{"formula": "lanthanum cobalt germanide (LaCoGe)", "sg": "P4/nmm", "xc": "r²SCAN", "unit cell volume (6 atoms) [Å³]": 127.0}
{"formula": "In3Ga3As4Bi2", "sg": "P3m1", "xc": "PET-MAD-S 1.6 (machine-learned potential)", "unit cell volume [Å³]": 343.4, "number of formula units Z": 1}